Q: What does LDA give for CuK4P2S8 (#2) (remark: other calculations of this phase find no net moment)?
A: The total spin moment per formula unit is 1.00 μB.

Q: What does r2SCAN give for InTh (#221)?
A: The total spin moment per formula unit is 0.65 μB.

Task: estimate the r2SCAN result for Rh3ScSi2 (#191).
Answer: total spin moment per formula unit 0.00 μB

Task: estimate the r2SCANh result for copper iron sulfide (#122).
Answer: total spin moment per formula unit 0.00 μB

Q: What does PBEsol give for Mn2AgAl3 (P4/mmm) (remark: other calculations of this phase find no net moment)?
A: The total spin moment per formula unit is 4.11 μB.

Task: estimate the r2SCAN result for Sc7O3N4 (R-3m).
Answer: total spin moment per formula unit 0.00 μB

Task: estimate the r2SCAN result for Au6C8Nb3V9 (#143).
Answer: total spin moment per formula unit 0.00 μB

Q: What does r2SCAN+U give for Fe2O5Ta (#2)?
A: The total spin moment per formula unit is 0.00 μB.

Q: What does r2SCAN give for Ca3Co4Ge4 (#217)?
A: The total spin moment per formula unit is 0.00 μB.

Task: estimate the r2SCAN result for TaNbO5 (I4/mmm).
Answer: total spin moment per formula unit 0.00 μB

Task: estimate the r2SCAN result for K4OBr2 (I4/mmm).
Answer: total spin moment per formula unit 0.00 μB

Q: What does r2SCAN give for C4Ta3Zr (#221)?
A: The total spin moment per formula unit is 0.00 μB.